With r2SCAN meta-GGA, we obtain for Ba₄LaTiNb₃O₁₅ (P3m1) a bulk modulus of 131 GPa.
With r2SCAN meta-GGA, we obtain for BaSr₃Ti₄O₁₂ (P4/mmm) a bulk modulus of 187 GPa.